Computed values

We ran r²SCAN on the V-Mo-Rh compound V₆Mo₅Rh [Immm, orthorhombic] and found that its imaginary part of the interband dielectric function at 3 eV is 25 and its imaginary part of the interband dielectric function at 5 eV is 13.
We ran r²SCAN on Mn2VSi [Fm-3m] and found that its mean local plus induced spin moment per Mn atom is 0.77 Bohr magnetons and its mean local plus induced spin moment per V atom is 0.54 Bohr magnetons.
When IrSbS [P2₁/c, monoclinic] is calculated with r2SCAN shifted to the HSE06 gap, the computed absorption edge offset above Eg is 0.68 eV, the direct absorption edge (α = 10 μm⁻¹) is 2.46 eV, the α_direct at λ = 589 nm is 1.5 per μm and the theoretical maximum power conversion efficiency of a 0.5 μm thick solar cell from direct absorption is 13.9 %.
When CsTl₂AlF₆ (cesium thallium aluminum fluoride) [R3̄m, rhombohedral] is calculated with HSE06, the computed bandgap is 5.75 eV.
We ran r2SCAN+U on a (112̄)-oriented surface of CrTiTaO₆ (chromium titanium tantalum oxide) [Pc, monoclinic] (remark: with the H2O split) and found that its E_ads(H₂O) on a metal or metalloid ion is -2.08 eV and its relative energy of adsorption ΔEad(H₂O) − ΔEad(NH₃) at a surface metal or metalloid ion is -0.27 eV.
When the Tl self-interstitial in KTlO₂ (potassium thallium oxide) [R3̄m, rhombohedral] is calculated with r2SCAN with HSE06 band edges (remark: further charges may be stable), the (+1/+3) defect level above the top of the valence band is 1.50 eV and the (+1/+3) defect level below the bottom of the conduction band is 0.58 eV.
When CsCr₃O₈ (cesium chromium oxide) [Pnma, orthorhombic] is calculated with HSE06, the computed bandgap is 3.11 eV.
When P4/nmm LaOBr(001) on R-3m Bi2Se3(0001) is calculated with r2SCAN+rVV10, the interfacial work of separation is 0.191 J m⁻², the minimum atom–atom distance between film and substrate is 3.45 angstrom and the interface dipole is -0.0504 eV.
When C₆H₅Cl₂N [P2₁/c, monoclinic] is calculated with r2SCAN+rVV10, the energy above the convex hull is 274 meV per atom, the cohesive energy of the solid is 4.79 eV atom⁻¹ and the ρ is 1.70 g/cm^3.
We ran r²SCAN on a neutral vacant Al site (next to 4 As) in Al₂Ga₃PAs₄ [P1, triclinic] (30-atom simulation cell) (remark: doubtful: the moment doesn't fit the electron count, so bands are partly filled on this k-mesh) and found that its computed maximum bandgap in the neighbourhood of the Fermi energy is 1.199 eV and its computed gap between the highest occupied and lowest unoccupied levels is 0.000 eV.
We ran r²SCAN on the Hf-Au-Zn compound Hf₄AuZn [P4/mmm, tetragonal] and found that its CIELAB lightness L* is 77, its CIELAB a* (+ red, − green) is 5, its CIE b* is -3 and its C* is 6.
We ran PET-MAD-S 1.6 (machine-learned potential) on CaInLiS₃ (calcium indium lithium sulfide) [C2/m, monoclinic] and found that its minimum optical phonon frequency ω_min at the Γ point (imaginary modes negative) is 78.60 cm^-1.
When SrCuAl₂Si (strontium copper aluminum silicide) [I4mm, tetragonal] is calculated with r²SCAN, the unscreened Drude plasma frequency ħω_p is 4.43 eV, the lowest principal unscreened plasma frequency is 2.40 eV, the lowest plasmon energy is 13.98 eV, the solar absorptance αs (opaque) is 46 %, the T_lum (film thickness 10 nm) is 19 % and the energy width ΔE of the hyperbolic window is 0.42 eV.
We ran r²SCAN on the Mg-Au-Bi compound Mg₂AuBi [P4/mmm, tetragonal] (remark: metallic, and in good metals electrons carry most of the heat) and found that its bulk-to-shear modulus ratio is 5.06, its longitudinal wave speed cL is 2.99 km s⁻¹, its transverse wave speed cT is 1.18 km s⁻¹, its Debye-averaged speed of sound is 1.34 km s⁻¹, its Debye temperature is 142 K and its minimum lattice thermal conductivity κ_min is 0.38 W/mK.
When p-type carriers in NbAgTeO₆ [P3̄1c, trigonal] is calculated with HSE06 with spin–orbit coupling, the absolute Seebeck coefficient S(T = 900 K) at doping level N = 1e+18 cm⁻³ is 806 μV K⁻¹, the absolute Seebeck coefficient S(T = 900 K) at doping level N = 1e+19 cm⁻³ is 607 μV K⁻¹, the absolute Seebeck coefficient S(T = 900 K) at doping level N = 1e+20 cm⁻³ is 409 μV K⁻¹ and the absolute Seebeck coefficient S(T = 900 K) at doping level N = 1e+21 cm⁻³ is 214 μV K⁻¹.
We ran r²SCAN on Au14SnAs [Amm2] and found that its computed Eg (with SOC) is 0.00 eV.
When YNi2Sn [Pmma] is calculated with r²SCAN, the imaginary part of the interband dielectric function at 3 eV is 11 and the imaginary part of the interband dielectric function at 5 eV is 7.4.
We ran r²SCAN on Ni₆Si₂B [P6̄2m, hexagonal] and found that its avg. Bader vol. (Ni) is 10.3 Å^3, its avg. Bader vol. (Si) is 10.4 Å^3 and its avg. Bader vol. (B) is 7.2 Å^3.
We ran r2SCAN+rVV10 on Ba₆BiP₃ (barium bismuth phosphide) [P2₁/m, monoclinic] and found that its me* is 0.70 m0.
We ran LDA on Ge2P2Te5 [P-3m1] and found that its cell volume per atom is 25.2 Å³/atom.
When Ag substituting for Ca in Ca2Cu3O5 [Cmmm] (1 in 8) is calculated with PET-OMat-S (machine-learned potential), the ΔE_sub is 6.07 eV.
When a (011)-oriented surface of Y-211 (CuY₂BaO₅) (top layer Cu, then 2 O, from the bulk band edges) is calculated with r²SCAN, the surface ionisation energy is 4.69 eV.
We ran HSE06 with r2SCAN's spin-orbit shift on 1L-magnesium hydroxide/1L-tin monosulfide and found that its computed Eg(bottom layer) is 2.13 eV and its computed Eg(top layer) is 4.69 eV.
We ran PBEsol on Zr5Co [P4/mmm] (remark: without LO-TO splitting) and found that its top zone-centre optical mode is 208 cm^-1.